DFT results

Calculations on Li on Al's site next to Li on Al's site in wurtzite AlN (space group P63mc) with HSE (remark: Li_Al–Li_Al can rearrange into a lower defect) yield a total magnetization for charge state q = -2 of 2 Bohr magnetons and a total magnetization for charge state q = -3 of 1 Bohr magnetons.
With r2SCAN+rVV10 with HSE06 band edges, we obtain for a Be_{Zn} center in ZnBeTe2 (space group Pmn21, no. 31) (in the growth regime where the defect forms most readily) a ΔH_f (E_F = E_VBM + E_g/2) of 0.03 eV.
Calculations on LaMg2Au2Ge2 (space group R-3m, no. 166) with r²SCAN yield a DOS at E_F with SOC of 0.22 per eV per atom.
With MACE-MPA-0 (machine-learned potential), we obtain for Ta2TiSiC4 (space group P3m1, no. 156) (-1% biaxial strain parallel to (10-10)) an average volume per atom of 13 Å³/atom.